SevenNet-0 (machine-learned potential) gives Al3ReU2 (space group #194) a volume of the unit cell (Z = 2) of 218.8 Å³. r2SCAN+U+rVV10 gives FePdOCl3 (space group Pm) a unit cell volume of 223.0 Å³ and a number of formula units Z of 2. WC gives CoMo2 (space group #225) (remark: not the ground state) a unit cell volume (Z = 4) of 183.0 Å³. r2SCAN+rVV10 predicts that KSbSn (space group #186) has a unit cell volume of 215.6 Å³, a number of formula units Z of 2 and a volume per atom of 35.94 Å³.